Computed values

WOCl₂ in C2/m, wavelength: 760, thickness: 10
functional: r²SCAN+rVV10
minimum plasma energy over polarizations: 0.46 eV
width of the transparency window above the lowest plasmon: 1.04 eV
reflectance R at λ = 760 nm: 51 %
Q_LSP (−ε′/ε″) at 760 nm: 0.24
L*: 67
a* (CIE 1976 L*a*b*): -7

BiK in P4/mmm
functional: r²SCAN+rVV10
minimum plasma energy over polarizations: 1.88 eV
solar absorptance α_s (flat surface): 30 %
Q_LSP (−ε′/ε″) at 555 nm: 6.68
reflectance R at λ = 555 nm: 70 %
polarization contrast in reflectance at 555 nm: 75 points

Pd₂Sr₂GeP in P6̄m2, wavelength: 633, thickness: 10
functional: PBEsol
minimum plasma energy over polarizations: 0.59 eV
width of the transparency window above the lowest plasmon: 0.00 eV
reflectance R at λ = 633 nm: 62 %
Q_LSP (−ε′/ε″) at 633 nm: 0.62
L*: 80
a* (CIE 1976 L*a*b*): -1

ThYS₂ in R3̄m, wavelength: 633, thickness: 10
functional: PBEsol
minimum plasma energy over polarizations: 5.91 eV
reflectance R at λ = 633 nm: 73 %
Q_LSP (−ε′/ε″) at 633 nm: 1.58
L*: 81
a* (CIE 1976 L*a*b*): 6
color coordinate b*: 27